Calculated properties

1. Sr2AgIrO6 (P-1): r²SCAN mean field temperature 222 K, Curie Weiss temperature -60 K, magnon bandwidth 222 meV, slowest magnon speed 3.8 km/s